According to r2SCAN+U, the copper vanadium oxide Cu2V6O15 (space group P-1, no. 2) has a magnetic moment at the Cu site of -0.09 μ_B.

According to r²SCAN, YSc(BO3)2 (space group R-3) has a static dielectric constant ε_0 of 12.8.

At the HSE06 level, SnCaBa2Se3S (space group Pm, no. 6) shows a volume per atom of 30.8 Å3/atom.

At the r²SCAN level, the barium magnesium hafnium oxide BaMg2Hf2O7 (space group I4/mmm, no. 139) shows a Bader partial charge averaged over Ba sites of 1.58 e, a Bader partial charge averaged over Mg sites of 1.75 e, a Bader partial charge averaged over Hf sites of 2.68 e and a Bader partial charge averaged over O sites of -1.49 e.

According to PBEsol+DMFT, Li substituting for Ge in Cu2Sb-type MnAlGe (space group P4/nmm) (1 in 8) has a max. long-lived d moment (PM state) of 1.981 μ_B and a largest instantaneous d-shell magnetic moment of 2.591 μ_B.

At the r2SCAN with HSE06 band edges level, Pb on the Bi site in sillenite-type TiBi12O20 shows a zero-phonon line for electron capture in charge state 0 of 2.69 eV, a lattice relaxation energy for electron capture by the 0 charge state of 0.83 eV, an average phonon energy for electron capture in charge state 0 of 49 meV, a lower bound on the electron–phonon coupling strength (Huang–Rhys S) for electron capture at defect charge 0 of 17.1, a classical barrier for electron capture by multiphonon emission at a center of charge 0 of 1.04 eV and a peak emission energy E_em for electron capture at charge 0 (if radiative) of 1.86 eV.

According to r2SCAN+rVV10, the potassium thallium silver bromide K2TlAgBr4 (space group Cmcm, no. 63) has an E_above_hull of 45 meV/atom, a cohesive energy of 2.96 eV per atom, a calculated density of 4.43 g/cc and a formation energy per atom including spin-orbit coupling of -1.272 eV per atom.

According to HSE06, YGaGe (space group P63/mmc) has a near-Fermi-level density of states (DOS, window half-width ≈ 0.2 eV) of 0.189 states/eV per atom.

According to r2SCAN+rVV10, C6H9NO5S (space group P21, no. 4) has a 44 component of the elastic stiffness tensor in Voigt notation of 9.8 GPa, a 55 component of the elastic stiffness tensor in Voigt notation of 6.5 GPa, a 66 component of the elastic stiffness tensor in Voigt notation of 6.6 GPa, a 15 component of the elastic stiffness tensor in Voigt notation of -0.5 GPa, a 25 component of the elastic stiffness tensor in Voigt notation of -0.9 GPa and a 35 component of the elastic stiffness tensor in Voigt notation of -4.4 GPa.

At the r²SCAN level, the calcium zinc fluoride CaZnF4 (space group Cmc21, no. 36) shows an E_above_hull of 64 meV/atom, a cohesive energy of 4.53 eV per atom and a calculated density of 3.93 g/cc.

According to HSE06, Na2FeCO7S (space group P21/m, no. 11) has a computed bandgap energy of 4.22 eV.

According to r²SCAN, Co4SbTe3 (space group P63/mmc, no. 194) (no spin) has a computed bandgap energy of 0.00 eV.

At the HSE06 level, an O interstitial in indium gallium oxide In3GaO6 (space group Ia-3, no. 206) shows a (+/0) thermodynamic transition level above the valence band edge of 0.73 eV, a (+/0) thermodynamic transition level below the conduction band edge of 2.02 eV, a (0/2-) thermodynamic transition level above the valence band edge of 2.12 eV and a (0/2-) thermodynamic transition level below the conduction band edge of 0.62 eV.

According to HSE06, the cesium copper ruthenium oxide CsCuRu2O8 (space group R-3, no. 148) has a max abs(m) in Cu atomic spheres of 0.80 μ_B, a max abs(m) in Ru atomic spheres of 0.66 μ_B and a max abs(m) in O atomic spheres of 0.13 μ_B.

At the PBE0 level, Cu on Zn's site next to interstitial Li in wurtzite ZnO (space group P63mc) shows a (+/0) thermodynamic transition level above the valence band edge of 2.00 eV.

At the r2SCAN+rVV10 level, a film of cubic Pd (100) on hexagonal GaN (10-10) (remark: this method failed a lab check: work of separation) shows a separation work of 2.71 J/m^2.

According to r²SCAN, GaSr2SbS5 (space group Cmc21, no. 36) (remark: signs depend on the cell's orientation) has a SHG coefficient d32 of 7.28 pm/V, a SHG coefficient d33 of 6.10 pm/V and a SHG coefficient d31 of 4.73 pm/V.

According to WC, Cs2Rb2BeAsP (space group R3m) has a ΔE_f of -0.38 eV per atom.

According to r²SCAN, the Ni-Rh-Al compound NiRh6Al5 (space group Cmmm, no. 65) has a 11 component of the elastic stiffness tensor in Voigt notation of 373 GPa, a 12 component of the elastic stiffness tensor in Voigt notation of 122 GPa, a 13 component of the elastic stiffness tensor in Voigt notation of 148 GPa, a 22 component of the elastic stiffness tensor in Voigt notation of 380 GPa, a 23 component of the elastic stiffness tensor in Voigt notation of 148 GPa and a 33 component of the elastic stiffness tensor in Voigt notation of 344 GPa.

According to r²SCAN, Zr3Ni2Ga6 (space group Pmmn) has a DOS at E_F of 0.38 per eV per atom.

According to r2SCAN+rVV10, CuAsTeSe (space group R3m, no. 160) has a nearest-neighbour bond length d(Cu–Se) of 2.42 Å and a nearest-neighbour bond length d(As–Te) of 2.58 Å.

At the HSE06 level, a missing Bi atom in Bi2ErO4Cl (space group P4/mmm, no. 123) (remark: 4f levels left out) shows a (3+/2+) thermodynamic transition level above the valence band edge of 0.19 eV, a (3+/2+) thermodynamic transition level below the conduction band edge of 2.26 eV, a (2+/+) thermodynamic transition level above the valence band edge of 0.88 eV, a (2+/+) thermodynamic transition level below the conduction band edge of 1.57 eV, a (+/0) thermodynamic transition level above the valence band edge of 1.18 eV and a (+/0) thermodynamic transition level below the conduction band edge of 1.27 eV.

According to r2SCAN+U+rVV10, the (100) surface of copper oxide Cu11O12 (space group C2/m, no. 12) has an E_surf of 0.39 J/m^2.

At the r2SCAN+rVV10 level, the Ba-Rh-Bi compound BaRh2Bi2 (space group Fddd, no. 70) shows a mean Bader atomic volume of barium of 27.8 Å^3, a mean Bader atomic volume of rhodium of 22.4 Å^3 and a mean Bader atomic volume of bismuth of 29.2 Å^3.